Simulation summary

orthorhombic GdTiO3; r2SCAN; E_form: -3.49 eV atom⁻¹
AuTe2Cl (space group Cmcm, #63); HSE06; calculated electronic band gap: 0.00 eV